Ba₂Sr₂P₂O in #139 was studied in mBEEF, where its cell volume V (Z = 2) equals 402.7 Å³.
Y₃Sb₂P in #71 was studied in MACE-MPA-0 (machine-learned potential), where its cell volume V equals 329.4 Å³ and its number of formula units Z equals 2.
Mo3CoP4 in P-6m2 was studied in r²SCAN+rVV10, where its cell volume V equals 218.6 Å³ and its number of atoms in the cell equals 16.
Within GGA-PBEsol, La₇Ir₂P₆ (lanthanum iridium phosphide) in #164 is found to have a cell volume V (15 atoms) of 387.8 Å³.
Sn₅Si₃ (tin silicide) in #156 was studied in PET-OMAD-S (machine-learned potential), where its cell volume V equals 229.0 Å³ and its number of formula units Z equals 1.
Within r²SCAN+rVV10, FeAlSb (iron aluminum antimonide) in #216 is found to have a cell volume V of 217.1 Å³ and a number of atoms in the cell of 12.
Co3NiSi8 in R-3m was studied in DFT-LDA, where its cell volume V (hexagonal axes) equals 441.9 Å³ and its number of atoms in the cell equals 36.
Within HSE, Sr₂Ca₂Bi₂O (strontium calcium bismuth oxide) in #139 is found to have a cell volume V (14 atoms) of 402.5 Å³ and a volume per atom of 28.75 Å³.
Within r²SCAN+U+rVV10, Bi2Co2O5 in Pba2 is found to have a cell volume V of 240.3 Å³, a number of formula units Z of 2 and a volume per atom of 13.35 Å³.
Within SCAN+rVV10, Zn₂LaSi₂ (zinc lanthanum silicide) in #123 is found to have a cell volume V of 91.57 Å³ and a number of atoms in the cell of 5.
Within r²SCAN, CaAlH₄(BH₄) in #111 is found to have a cell volume V of 136.2 Å³ and a number of formula units Z of 1.
Within SevenNet-l3i5 (machine-learned potential), B2 YIn is found to have a cell volume V (Z = 1) of 53.67 Å³ and a volume per atom of 26.84 Å³.
Within GGA-PBEsol, intermetallic CoPd in #166 is found to have a cell volume V (hexagonal axes) of 76.43 Å³ and a number of atoms in the cell of 6.
Within GGA-PBEsol, Zr₈Zn₃CdO₂ (zirconium zinc cadmium oxide) in #1 is found to have a cell volume V of 245.4 Å³ and a number of formula units Z of 1.
VTiCN in P4/mmm was studied in DFT-LDA, where its cell volume V equals 35.65 Å³ and its number of atoms in the cell equals 4.
Within GGA-PBEsol, PdIn2Te3 in P-3m1 is found to have a cell volume V (6 atoms) of 156.5 Å³.